At the r²SCAN level, Ge4 Ta2 Ti3 Zr1 in Amm2, No. 38 shows a unit cell volume of 333.1 Å³, a number of formula units Z of 2 and a volume per atom of 16.65 Å³.